Simulation summary

r2SCAN gives V<sub>2</sub>Co<sub>21</sub>B<sub>6</sub> [Fm-3m] a volume of the unit cell of 1114 Å³ and a number of formula units Z of 4.

PET-OMat-S (machine-learned potential) predicts that LaCrS<sub>3</sub> [Pnma] has a conventional cell volume of 396.0 Å³ and a number of formula units Z of 4.

PBE predicts that perovskite BaSnO<sub>3</sub> has a cell volume V (5 atoms) of 73.49 Å³ and a volume per atom of 14.70 Å³.

r2SCAN predicts that La<sub>2</sub>Pa<sub>6</sub>As<sub>7</sub> [Fm-3m] has a unit-cell volume of 1614 Å³, a number of atoms in the cell of 60 and a volume per atom of 26.90 Å³.

PBEsol gives antifluorite Rb<sub>2</sub>S [Fm-3m] a volume of the conventional unit cell (12 atoms) of 452.7 Å³.

r2SCAN predicts that CsAg2BrCl2 [Cmcm] has a volume of the conventional unit cell (24 atoms) of 766.9 Å³.

r2SCAN gives Ag<sub>2</sub>SiSTe<sub>2</sub> [Cmc2<sub>1</sub>] a unit cell volume (24 atoms) of 644.8 Å³.

WC predicts that KNaHI [P4mm] has a unit cell volume of 125.7 Å³ and a number of formula units Z of 1.

OFR2 gives NbRuBi [F-43m] a unit cell volume of 243.4 Å³ and a number of atoms in the cell of 12.

r²SCAN+D3(BJ) predicts that V<sub>2</sub>MoZn [P4/nmm] has a cell volume V of 111.8 Å³, a number of atoms in the cell of 8 and a volume per atom of 13.98 Å³.

PBE gives LaScAl<sub>2</sub>O<sub>6</sub> [I-42m] a conventional cell volume (20 atoms) of 207.6 Å³ and a volume per atom of 10.38 Å³.

r2SCAN predicts that SrPd [Pnma] has a unit cell volume (8 atoms) of 217.2 Å³.